First-principles data

SrLa₃Bi₂ [Immm] was studied in vdW-DF (remark: doubtful: it includes the strain energy of another functional's geometry), where its ΔE_mix vs. I4/mmm Sr₂Bi and I4/mmm La₂Bi equals 93.97 meV per atom.